{"formula": "NaGaNbP3O12", "sg": "R3c", "xc": "r²SCAN", "EFG tensor eigenvalue V_zz for P [×10²¹ V/m²]": -3.46, "η of the EFG at P": 0.55}
{"formula": "Au6GeBi2", "sg": "P-3m1", "xc": "r²SCAN", "real relative permittivity (n² − k²) at 633 nm": -9.1, "imaginary part of the dielectric function at 633 nm": 28}
{"formula": "In3AgNa2", "sg": "Pmm2", "xc": "r2SCAN+rVV10", "theoretical bandgap energy [eV]": 0.00}
{"formula": "SrCaMnRuO6", "sg": "P21", "xc": "r2SCAN+U", "N(E_F) [per eV per atom]": 0.094}
{"formula": "Be4Se3O", "sg": "P-43m", "case": "+1% axial strain in the [110] direction", "xc": "N12", "atomic volume [Å³ per atom]": 13.6}
{"formula": "Nd5O10Te2Cl3", "sg": "C2/m", "xc": "r2SCAN+rVV10", "K_0 [GPa]": 66}
{"formula": "AlGa2Sb3", "sg": "I-4m2", "case": "electrons in the conduction band", "xc": "r2SCAN with spin–orbit coupling", "remark": "The undoped crystal's own electrons and holes change the coefficient by 10 μV/K or more up to 10¹⁸ per cm³ at 900 K, and the second set's often at heavier doping and lower temperature too. Those values hang on the gap, and on giving electrons and holes the same relaxation time. r2SCAN usually makes a gap too narrow. HSE06 gives these bands a gap of 0.96 eV", "peak τ-scaled power factor σS²/τ at room temperature [×10¹⁰ W/(m K² s)]": 18, "peak τ-scaled power factor σS²/τ at 600 K [×10¹⁰ W/(m K² s)]": 41, "peak τ-scaled power factor σS²/τ at 900 K [×10¹⁰ W/(m K² s)]": 78}
{"formula": "CaNb3O8", "sg": "Cm", "xc": "r²SCAN", "n(Nb 4d) per atom summed over filled states": 2.6, "centre of gravity of the occupied Nb 4d states with respect to the Fermi energy [eV]": -6.41, "n(O 2p) per atom summed over filled states": 4.9, "centre of gravity of the occupied O 2p states with respect to the Fermi energy [eV]": -5.50}